Computed values

U<sub>2</sub>PuO<sub>6</sub> [Immm]; r²SCAN+U; unit-cell volume (Z = 2) 243.4 Å³
Mo2CuB2 [Immm]; DFT (PBEsol); conventional cell volume 103.2 Å³; number of atoms in the cell 10
CsNa3I4 [Pm-3m]; DFT-LDA; cell volume V 310.0 Å³; number of formula units Z 1; volume per atom 38.75 Å³
VBr<sub>2</sub> [P312]; r²SCAN+rVV10; unit cell volume 219.2 Å³; number of atoms in the cell 9; volume per atom 24.36 Å³
CsFeF<sub>3</sub> [C2/c]; r²SCAN+U; unit cell volume (60 atoms) 980.4 Å³
Ta<sub>2</sub>Ti<sub>2</sub>GeSi [P4mm]; MACE-MPA-0 (machine-learned potential); unit cell volume 94.12 Å³; number of formula units Z 1
CuGaAsCl [Cc]; PET-OMAD-S (machine-learned potential); volume of the conventional unit cell (16 atoms) 353.6 Å³; volume per atom 22.10 Å³
ordered Si<sub>0.625</sub>Ge<sub>0.375</sub> [P-43m]; GFN1-xTB (tight binding); unit-cell volume (8 atoms) 182.7 Å³
Ge2ZrTiO6 [I4mm]; DFT (PBEsol); unit cell volume 263.5 Å³; number of formula units Z 2
FeWP<sub>2</sub> [P-6m2]; DFT (PBEsol); unit-cell volume (Z = 4) 207.1 Å³
LaNpN<sub>3</sub> [Imma]; DFT (r2SCAN); volume of the unit cell (Z = 4) 296.8 Å³
InBr<sub>3</sub> [C2/m]; r²SCAN+rVV10; unit-cell volume 494.7 Å³; number of atoms in the cell 16
Cd<sub>4</sub>BeTe<sub>5</sub> [R3m]; MACE-MPA-0 (machine-learned potential); unit cell volume (hexagonal axes) 1013 Å³; number of atoms in the cell 30
TlInF6 [P1]; DFT (r2SCAN); volume of the unit cell 107.4 Å³; number of atoms in the cell 8; volume per atom 13.42 Å³
CrBO<sub>3</sub> [Pnma]; hybrid DFT (HSE06); unit cell volume 177.8 Å³; number of formula units Z 4
WMo2 [Fmmm]; DFT (PBE); unit cell volume (12 atoms) 191.3 Å³